Calculated properties

a-Si$_{0.7}$Al$_{0.3}$O$_{1.85}$/4H-SiC gate stack / dielectric-dependent PBE0 (remark: a learned potential made the glass) / theoretical dielectric film band gap (E$_{g}$): 8.938 eV
a-ZrO$_{2}$/SiGe gate stack / dielectric-dependent PBE0 (remark: a learned potential made the glass; this method failed its lab check) / theoretical dielectric film band gap (E$_{g}$): 5.448 eV